Calculated properties

Pt2PdZn4 in I4/mmm was studied in BEEF-vdW, where its volume of the unit cell equals 229.6 Å³, its number of formula units Z equals 2 and its volume per atom equals 16.40 Å³.

Within PBE+U, Ba4CoTaO8 in Cmmm is found to have a volume of the conventional unit cell (28 atoms) of 452.2 Å³ and a volume per atom of 16.15 Å³.

SrZn2Te2O7 in C2 was studied in DFT-r2SCAN, where its unit cell volume equals 377.8 Å³ and its number of formula units Z equals 2.

GeP in P-3m1 was studied in DFT (LDA) (remark: doubtful: it relaxed to a cell whose proportions differ from the given one's by over 8%), where its volume of the unit cell (Z = 2) equals 76.18 Å³ and its volume per atom equals 19.04 Å³.

Within DFT-r2SCAN, Sc2NiCu in Pm-3m is found to have a volume of the conventional unit cell (16 atoms) of 259.7 Å³.

NaPb2Mn2V3O12 in I41/acd was studied in r2SCAN+U, where its volume of the unit cell equals 2125 Å³ and its number of formula units Z equals 8.

Sc2RuBi in P4/mmm was studied in DFT-PBEsol, where its cell volume equals 82.14 Å³ and its number of atoms in the cell equals 4.

PdCoGe in P63/mmc was studied in DFT-PBEsol (remark: not the ground state), where its unit cell volume (Z = 2) equals 78.97 Å³.

Within DFT-r2SCAN, ordered Sn0.125Ge0.875 in P-4m2 is found to have a cell volume V (8 atoms) of 194.4 Å³.

Within DFT-PBEsol, MgGaInO4 in Imma is found to have a unit cell volume of 325.9 Å³ and a number of formula units Z of 4.

Na2Ce2RhAs3 in P63/mmc was studied in r2SCAN+rVV10, where its volume of the unit cell (Z = 2) equals 370.2 Å³.

Within r2SCAN+rVV10, Sr2PBr in R-3m is found to have a cell volume (hexagonal axes, Z = 3) of 376.0 Å³.

ZrAg2In in P4mm was studied in MS1, where its unit-cell volume (Z = 1) equals 77.74 Å³ and its volume per atom equals 19.43 Å³.

Within r2SCAN+rVV10, CuTe2Br in P21/c is found to have a unit cell volume (Z = 4) of 461.3 Å³.

Within DFT-PBE, MgCdPb2O4 in Pm is found to have a conventional cell volume of 157.4 Å³ and a number of formula units Z of 1.

Within PET-MAD-S 1.6 (machine-learned potential), CdHgS2 in R3m is found to have a unit cell volume (hexagonal axes, 12 atoms) of 309.3 Å³ and a volume per atom of 25.78 Å³.